Crystal, Functional, Cell volume [Å³], Number of atoms in the cell
hexagonal yttrium oxysulfide, HSE06, 81.60, 5